At the DFT (r2SCAN) level, orthorhombic LaNi4Ge (space group Cmmm, no. 65) shows an E above hull of 0.0 meV per atom, a crystal binding energy relative to isolated atoms of 4.82 eV/atom, a D(EF) of 0.71 per eV per atom, an unrenormalised electronic heat capacity coefficient of 10.08 mJ/(mol K²) and a mass density of 8.50 g/cm³.

According to DFT (r2SCAN), tetragonal Ba4HgIn (space group P4/mmm, no. 123) has an E above hull of 13 meV per atom, a crystal binding energy relative to isolated atoms of 2.26 eV/atom, a D(EF) of 0.62 per eV per atom, an unrenormalised electronic heat capacity coefficient of 8.82 mJ/(mol K²), a mass density of 5.07 g/cm³ and a formation energy per atom including spin-orbit coupling of -0.446 eV/atom.

According to DFT (r2SCAN), Co4NiRhIr2 (space group P4/mmm) has an E above hull of 59 meV per atom, a crystal binding energy relative to isolated atoms of 5.37 eV/atom, a D(EF) of 0.78 per eV per atom, an unrenormalised electronic heat capacity coefficient of 14.72 mJ/(mol K²), a mass density of 13.08 g/cm³ and a formation energy per atom including spin-orbit coupling of 0.036 eV/atom.

According to DFT (r2SCAN), rhombohedral Ba3Pd2Pt7 (space group R-3m, no. 166) has an E above hull of 0.0 meV per atom, a crystal binding energy relative to isolated atoms of 5.22 eV/atom, a D(EF) of 0.51 per eV per atom, an unrenormalised electronic heat capacity coefficient of 14.5 mJ/(mol K²), a mass density of 13.61 g/cm³ and a formation energy per atom including spin-orbit coupling of -0.680 eV/atom.

According to DFT (r2SCAN), La3NiPd2 (space group P21/m) has an E above hull of 18 meV per atom, a crystal binding energy relative to isolated atoms of 4.74 eV/atom, a D(EF) of 0.75 per eV per atom, an unrenormalised electronic heat capacity coefficient of 10.56 mJ/(mol K²) and a mass density of 7.72 g/cm³.

According to DFT (r2SCAN), Ag6ZnIn2 (space group P42/mnm) has an E above hull of 27 meV per atom, a crystal binding energy relative to isolated atoms of 2.64 eV/atom, a D(EF) of 0.26 per eV per atom, an unrenormalised electronic heat capacity coefficient of 5.58 mJ/(mol K²) and a mass density of 9.69 g/cm³.

According to DFT (r2SCAN), monoclinic Ni2GaP (space group P21/c, no. 14) has an E above hull of 17 meV per atom, a crystal binding energy relative to isolated atoms of 4.36 eV/atom, a D(EF) of 0.32 per eV per atom, an unrenormalised electronic heat capacity coefficient of 3.00 mJ/(mol K²) and a mass density of 7.29 g/cm³.

At the DFT (r2SCAN) level, tetragonal Ba2Zn4Ga3Al (space group P-4m2, no. 115) shows an E above hull of 39 meV per atom, a crystal binding energy relative to isolated atoms of 2.56 eV/atom, a D(EF) of 0.42 per eV per atom, an unrenormalised electronic heat capacity coefficient of 9.9 mJ/(mol K²) and a mass density of 5.83 g/cm³.

At the DFT (r2SCAN) level, monoclinic MnCu6Ga2 (space group C2/m, no. 12) shows an E above hull of 85 meV per atom, a crystal binding energy relative to isolated atoms of 3.63 eV/atom, a D(EF) of 0.27 per eV per atom, an unrenormalised electronic heat capacity coefficient of 5.76 mJ/(mol K²) and a mass density of 8.14 g/cm³.

At the DFT (r2SCAN) level, rhombohedral Ir2Cu3 (space group R-3m, no. 166) shows an E above hull of 69 meV per atom, a crystal binding energy relative to isolated atoms of 5.12 eV/atom, a D(EF) of 0.71 per eV per atom, an unrenormalised electronic heat capacity coefficient of 8.45 mJ/(mol K²), a mass density of 14.86 g/cm³ and a formation energy per atom including spin-orbit coupling of 0.052 eV/atom.

According to DFT (r2SCAN), orthorhombic Y2Ni2Sn3 (space group Cmcm, no. 63) has an E above hull of 62 meV per atom, a crystal binding energy relative to isolated atoms of 4.49 eV/atom, a D(EF) of 0.48 per eV per atom, an unrenormalised electronic heat capacity coefficient of 7.98 mJ/(mol K²), a mass density of 7.30 g/cm³ and a formation energy per atom including spin-orbit coupling of -0.585 eV/atom.

According to DFT (r2SCAN), rhombohedral YAu4In3 (space group R-3m, no. 166) has an E above hull of 91 meV per atom, a crystal binding energy relative to isolated atoms of 3.58 eV/atom, a D(EF) of 0.40 per eV per atom, an unrenormalised electronic heat capacity coefficient of 7.60 mJ/(mol K²), a mass density of 12 g/cm³ and a formation energy per atom including spin-orbit coupling of -0.454 eV/atom.

According to DFT (r2SCAN), tetragonal YRhGa5 (space group P4/mmm, no. 123) has an E above hull of 14 meV per atom, a crystal binding energy relative to isolated atoms of 4.01 eV/atom, a D(EF) of 0.26 per eV per atom, an unrenormalised electronic heat capacity coefficient of 4.20 mJ/(mol K²) and a mass density of 7.14 g/cm³.

According to DFT (r2SCAN), Mg6NiIn2 (space group P-62m) has an E above hull of 6 meV per atom, a crystal binding energy relative to isolated atoms of 2.32 eV/atom, a D(EF) of 0.38 per eV per atom, an unrenormalised electronic heat capacity coefficient of 8.01 mJ/(mol K²) and a mass density of 3.89 g/cm³.

At the r2SCAN+rVV10 level, Cu3MoTe4 (space group P-43m) shows an E above hull of 53 meV per atom, a crystal binding energy relative to isolated atoms of 3.66 eV/atom, a D(EF) of 0.36 per eV per atom, an unrenormalised electronic heat capacity coefficient of 6.80 mJ/(mol K²), a mass density of 6.54 g/cm³ and a formation energy per atom including spin-orbit coupling of -0.100 eV/atom.

At the DFT (r2SCAN) level, tetragonal Ca2Ni2GeSi (space group P4mm, no. 99) shows an E above hull of 68 meV per atom, a crystal binding energy relative to isolated atoms of 4.24 eV/atom, a D(EF) of 0.67 per eV per atom, an unrenormalised electronic heat capacity coefficient of 9.42 mJ/(mol K²) and a mass density of 4.41 g/cm³.

At the r2SCAN+rVV10 level, monoclinic La4Sb3N2 (space group C2/m, no. 12) shows an E above hull of 88 meV per atom, a crystal binding energy relative to isolated atoms of 5.22 eV/atom, a D(EF) of 0.53 per eV per atom, an unrenormalised electronic heat capacity coefficient of 11.34 mJ/(mol K²), a mass density of 5.95 g/cm³ and a formation energy per atom including spin-orbit coupling of -1.347 eV/atom.

At the DFT (r2SCAN) level, triclinic Fe5Ni4Cu (space group P-1, no. 2) shows an E above hull of 68 meV per atom, a crystal binding energy relative to isolated atoms of 4.60 eV/atom, a D(EF) of 0.65 per eV per atom, an unrenormalised electronic heat capacity coefficient of 15.3 mJ/(mol K²) and a mass density of 8.45 g/cm³.

According to DFT (r2SCAN), CsMgZnF6 (space group Imma) has an E above hull of 13 meV per atom, a crystal binding energy relative to isolated atoms of 3.87 eV/atom, a D(EF) of 0.35 per eV per atom, an unrenormalised electronic heat capacity coefficient of 7.38 mJ/(mol K²) and a mass density of 4.12 g/cm³.

At the DFT (r2SCAN) level, tetragonal NdAgAs2 (space group P4/nmm, no. 129) shows an E above hull of 12 meV per atom, a D(EF) of 0.21 per eV per atom, an unrenormalised electronic heat capacity coefficient of 2.00 mJ/(mol K²) and a mass density of 7.68 g/cm³.

At the DFT (r2SCAN) level, CuCoAlSe4 (space group P4122) shows an E above hull of 36 meV per atom, a crystal binding energy relative to isolated atoms of 3.73 eV/atom, a D(EF) of 0.56 per eV per atom, an unrenormalised electronic heat capacity coefficient of 9.17 mJ/(mol K²) and a mass density of 5.81 g/cm³.

According to DFT (r2SCAN), V2IrN (space group R-3m) has an E above hull of 64 meV per atom, a crystal binding energy relative to isolated atoms of 6.23 eV/atom, a D(EF) of 0.51 per eV per atom, an unrenormalised electronic heat capacity coefficient of 4.76 mJ/(mol K²), a mass density of 11.37 g/cm³ and a formation energy per atom including spin-orbit coupling of -0.917 eV/atom.

According to DFT (r2SCAN), tetragonal Ca2Au4Zn3In (space group P-4m2, no. 115) has an E above hull of 34 meV per atom, a crystal binding energy relative to isolated atoms of 3.00 eV/atom, a D(EF) of 0.41 per eV per atom, an unrenormalised electronic heat capacity coefficient of 9.6 mJ/(mol K²), a mass density of 9.42 g/cm³ and a formation energy per atom including spin-orbit coupling of -0.542 eV/atom.

At the DFT (r2SCAN) level, tetragonal MgTiAuIn (space group P4mm, no. 99) shows an E above hull of 73 meV per atom, a crystal binding energy relative to isolated atoms of 3.42 eV/atom, a D(EF) of 0.37 per eV per atom, an unrenormalised electronic heat capacity coefficient of 3.48 mJ/(mol K²), a mass density of 8.36 g/cm³ and a formation energy per atom including spin-orbit coupling of -0.378 eV/atom.